Simulation summary

[DFT (LDA)] NiTa [Cmcm]: unit cell volume = 110.3 Å³, number of atoms in the cell = 8, volume per atom = 13.78 Å³